[r2SCAN+rVV10] LiCuSe2 (P21/c): volume of the unit cell = 299.7 Å³, number of atoms in the cell = 16
[PBEsol] ordered PtGe0.25Si0.75 (Pm): volume of the unit cell (8 atoms) = 121.8 Å³